Calculated properties

compound & space group & functional & remark & result \\
\hline
La2Pd12P7 & P-6 & r2SCAN+rVV10 & - & cell volume 333.1 Å³; number of formula units Z 1 \\
As2Se3 & C2/m & PET-OMat-S+D3(BJ) (machine-learned potential) & - & cell volume (20 atoms) 464.6 Å³ \\
Tl2MnGeCl6 & R-3 & PET-OMat-S (machine-learned potential) & not the ground state & cell volume (hexagonal axes) 819.3 Å³; number of formula units Z 3; volume per atom 27.31 Å³ \\
distorted-rutile NbO2 & I41/a & AM05 & - & cell volume 1116 Å³; number of atoms in the cell 96 \\
Ni3InP5 & Pmn21 & r2SCAN+rVV10 & - & cell volume (72 atoms) 1063 Å³ \\
cubic perovskite PbSnO3 & - & PBEsol & - & cell volume (Z = 1) 67.54 Å³ \\
ω-Zr & P6/mmm & PBEsol & - & cell volume (3 atoms) 66.68 Å³; volume per atom 22.23 Å³ \\
Ti2AlN & P63/mmc & CHGNet 0.3.0 (machine-learned potential) & - & cell volume 105.9 Å³; number of atoms in the cell 8 \\
In5AlN6 & P3m1 & PBE & - & cell volume 182.0 Å³; number of formula units Z 1; volume per atom 15.17 Å³ \\
TiSnO4 & F-43m & PBEsol & - & cell volume 637.7 Å³; number of atoms in the cell 24; volume per atom 26.57 Å³ \\
LiSrAl3N4 & P-1 & r2SCAN & - & cell volume (36 atoms) 412.9 Å³ \\
LiAuTe & P63/mmc & BLYP & doubtful: it relaxed to a cell whose proportions differ from the given one's by over 8% & cell volume (6 atoms) 162.1 Å³ \\